DFT results

According to PBEsol, CuCsAs [C2/m, no. 12] (-1% biaxial strain parallel to (100)) (remark: doubtful: the k-mesh, or the interpolation on it, may be too coarse) has an energy relative to the unstrained cell of 1.276 meV/atom and a mean in-plane stress, positive in tension of -0.586 GPa.
At the r2SCAN level, the (111) surface of AgGeSbSe3 [P21/c] shows a surface ionization energy of 5.13 eV.